First-principles data

1. AgPd4Mo (Pmmm, #47): MACE-MPA-0 (machine-learned potential) cell volume V (6 atoms) 94.22 Å³
2. Cr2SrSb2 (P-3m1, #164): PBEsol unit-cell volume 133.7 Å³, number of atoms in the cell 5
3. Mn5O6 (C2/m, #12): r2SCAN volume of the unit cell (22 atoms) 237.6 Å³, volume per atom 10.80 Å³
4. CrB-type NbB: SCAN unit cell volume 91.12 Å³, number of atoms in the cell 8
5. TiScSbO6 (P-31c, #163): r2SCAN cell volume V 205.6 Å³, number of formula units Z 2
6. TiW3 (P2/m): MACE-MPA-0 (machine-learned potential) unit cell volume 64.19 Å³, number of atoms in the cell 4
7. NiYSb (F-43m, #216): r2SCAN0 volume of the conventional unit cell 250.3 Å³, number of formula units Z 4
8. Ga2Ni2LaMg (P-3m1, #164): r2SCAN conventional cell volume 107.8 Å³, number of formula units Z 1, volume per atom 17.96 Å³